Simulation summary

r2SCAN run on W₂Lu₂C₃ in C2/m finished: volume of the unit cell = 197.2 Å³, number of formula units Z = 2
r2SCAN run on SrAlSn in P3m1 finished: unit cell volume = 87.99 Å³, number of atoms in the cell = 3
PBE run on Co₂BeS₄ in Fd-3m finished: volume of the unit cell = 813.7 Å³, number of formula units Z = 8, volume per atom = 14.53 Å³
r2SCAN run on LuAlF6 in P312 finished: unit cell volume = 100.3 Å³, number of atoms in the cell = 8, volume per atom = 12.54 Å³
HSE06 run on CdZn₂Mg₃Cl₆ in C2/m finished: cell volume (Z = 2) = 715.0 Å³, volume per atom = 29.79 Å³
PET-OMAD-S (machine-learned potential) run on Mg2HfO4 in Imma finished: unit-cell volume = 326.9 Å³, number of atoms in the cell = 28
PET-OMat-S (machine-learned potential) run on Co₄WNb in F-43m finished: cell volume (Z = 4) = 295.9 Å³
r2SCAN run on Cd₂Zr₃B₄ in R-3m finished: unit-cell volume (hexagonal axes, Z = 3) = 384.2 Å³